Calculated properties

Zr2AgC (P63/mmc, #194); DFT (r2SCAN); cell volume V 139.2 Å³; number of atoms in the cell 8